Task: estimate the r2SCAN result for CeB2C [R-3m].
Answer: shear elastic modulus 125 GPa, E 296 GPa, Poisson's ratio 0.18, density ρ 6.06 g/cc, hydrostatic bulk modulus 154 GPa and Ranganathan–Ostoja-Starzewski anisotropy index 0.46

Task: estimate the r²SCAN+D3(BJ) result for NdHI2 [#194] (shear strain of +2.25% between the [11-20] and [0001] directions) (remark: doubtful: the cell isn't fully relaxed).
Answer: largest atomic spin magnetic moment 2.944 μ_B, energy difference ΔE with respect to the unstrained lattice -16.16 meV atom⁻¹ and shear stress component 0.150 GPa

Q: What does r2SCAN give for NbCo2B2 [#139]?
A: The Drude plasma energy ħΩ_p is 5.44 eV, the v_F,rms is 4.46 ×10⁵ m/s, the figure of merit ρ_0λ is 8.03 ×10⁻¹⁶ Ω m², the minimum unscreened plasma frequency is 4.40 eV, the ω_p,max is 7.08 eV and the best-axis ρλ is 5.29 ×10⁻¹⁶ Ω m².

Q: What does r²SCAN+U give for Y2NiPdO6 [C2/m]?
A: The ⟨μ_spin(Ni)⟩ including induced moments is 2 μ_B.

Task: estimate the r2SCAN result for a substitutionally disordered alloy of (Mn0.75Cr0.25)2B [#140].
Answer: heat of formation -0.26 eV/atom

Q: What does HSE06 give for RbZnVF6 [#74]?
A: The maximum absolute site-projected moment within V spheres is 1.53 μ_B.

Q: What does rVV10 give for BiSbTe5 [Cm] (remark: doubtful: the gap is so narrow that the bands may be inverted)?
A: The m_e* is 0.18 m_e.

Q: What does r2SCAN give for PdCuAuIn [#216]?
A: The avg. Bader charge (Pd) is -0.34 e, the avg. Bader charge (Cu) is 0.15 e, the avg. Bader charge (Au) is -0.50 e and the avg. Bader charge (In) is 0.69 e.

Q: What does r²SCAN+rVV10 give for SbTeSe4 [#10]?
A: The heat of formation is -0.09 eV/atom.

Task: estimate the r²SCAN+rVV10 result for NiAl(110) on Sn-terminated Ti2SnC(0001).
Answer: W_sep 2.00 J m-2, W_adh (upper limit 2 × metal surface energy) 2.00 J m-2, wetting angle 90 deg and interfacial spacing d 2.43 Å

Q: What does r²SCAN+rVV10 give for C20H32CdN4O6S2 [#2]?
A: The incompressibility is 16 GPa.

Q: What does r2SCAN give for ScHfGe4 [#38]?
A: The C11 is 220 GPa, the C12 is 73.5 GPa, the C13 is 59.7 GPa, the C22 is 191 GPa, the C23 is 59.2 GPa and the C33 is 136 GPa.